* BaAsF$_{10}$B (Pnma): r²SCAN formation energy relative to the convex hull 0.0 meV per atom, atomization energy per atom 4.61 eV per atom, mass per unit volume 3.44 g/cm3